Calculated properties

Y2Zr3Rh4 (space group P21/c) by r2SCAN => average Bader volume of Y 15.9 Å^3, average Bader volume of Zr 14.9 Å^3, average Bader volume of Rh 26.5 Å^3
Rb2NaAsBr6 (space group P21/c) by r²SCAN+rVV10 => Rb 4p PDOS per atom integrated over occupied states 6.0, barycentre of the filled part of the Rb 4p band referenced to the valence band edge E_v -9.28 eV, As 4s PDOS per atom integrated over occupied states 2.0, barycentre of the filled part of the As 4s band referenced to the valence band edge E_v -9.25 eV, As 4p PDOS per atom integrated over occupied states 2.4, Br 4p PDOS per atom integrated over occupied states 5.5
C8H4N8Tl2 (space group C2/c) by r²SCAN+rVV10 => single-crystal elastic constant C44 5.3 GPa, single-crystal elastic constant C55 10.7 GPa, single-crystal elastic constant C66 9.3 GPa, single-crystal elastic constant C15 6.2 GPa, single-crystal elastic constant C25 -0.4 GPa, single-crystal elastic constant C35 7.7 GPa
RuCu3O4 (space group Cmmm) by r2SCAN => max. atomic moment 1.10 μB, saturation magnetic polarisation J_s 0.00 T, magnitude of the spin polarization at the Fermi level 0.00 %, lowest energy among non-FM spin configurations, referenced to FM -8 meV per magnetic atom
LaAs2P3 (space group P21/m), conduction-band electrons by HSE06 + spin-orbit coupling => Seebeck coefficient (1e+18 cm⁻³ doping, 600 K) -7 μV/K, Seebeck coefficient (1e+19 cm⁻³ doping, 600 K) -60 μV/K, Seebeck coefficient (1e+20 cm⁻³ doping, 600 K) -145 μV/K, Seebeck coefficient (1e+21 cm⁻³ doping, 600 K) -51 μV/K
FeZr4 (space group I4/m) by r2SCAN => maximum ρλ over the transport axes 16.0 ×10⁻¹⁶ Ω m²
Na2Mn2GeS6 (space group C2/m) by r2SCAN => mean atomic volume 20.1 Å³ per atom
Al3PtY2 (space group R-3m) by r2SCAN => colour parameter L* 80, CIE 1976 a* coordinate 0.00, CIELAB b* 8, C*_ab 8